At the PET-MAD-S 1.6 (machine-learned potential) level, monoclinic Cd7S4Se2Te (space group Cm) shows a formation energy of -0.76 eV/atom.

According to DFT (LDA), orthorhombic Co3FePd3 (space group Imm2) (8 GPa) has a density of states within about 0.2 eV of the Fermi level of 0.841 states/eV per atom, a spin polarisation near the Fermi level of -63.19 % and a largest spin moment on one atom of 2.781 μB.